Computed values

crystal & symmetry & functional & result \\
\hline
VCrMnIr & F$\bar{4}$3m & r2SCAN & average QTAIM charge of V 1.02 e; average QTAIM charge of Cr 0.39 e; average QTAIM charge of Mn 0.55 e; average QTAIM charge of Ir -1.96 e \\
alpha-FeF$_3$ & - & HSE06 & phonon mean free path at 50% cumulative lattice thermal conductivity at 300 K (BTE, HSE06) 2.9 nm; relative contribution of four-phonon processes to the scattering of heat-carrying modes at 300 K, from the Boltzmann transport equation with HSE06 16.3 % \\
In$_2$ZrF$_6$ & P$\bar{3}$m1 & r²SCAN+rVV10 & hole effective mass in the ab plane 0.23 m0; hole effective mass along [001] 12 m0 \\
V$_2$GaC & P6$_3$/mmc & r2SCAN & sum of the 0 K compliance matrix elements S$_{11}$ and S$_{12}$ 3.06 1/TPa; compliance coefficient S13 (0 K) -1.18 1/TPa; compliance coefficient S33 (0 K) 4.01 1/TPa \\